Simulation summary

Crystal	Space group	Theory	Result
P1 Pu1 S4	P-1	r²SCAN+rVV10	unit cell volume (Z = 2) 289.7 Å³; volume per atom 24.14 Å³
monoclinic sodium nickel oxide	-	GGA-PBEsol	unit cell volume (Z = 2) 78.26 Å³
Ga1 In1 Na2 Te4	Pmm2	SevenNet-l3i5 (machine-learned potential)	cell volume V 302.5 Å³; number of formula units Z 1
NaAgAl2S4	I-4	MACE-MPA-0+D3(BJ) (machine-learned potential)	volume of the conventional unit cell (Z = 2) 343.4 Å³